[DFT-r2SCAN] Sr-Pd-Pt-Sn compound Sr₂Pd₃PtSn₄ in P4̄m2, no. 115: lightness in the CIE L*a*b* color space = 83, CIELAB a* = -1, CIE 1976 b* coordinate = 17, C*ab = 17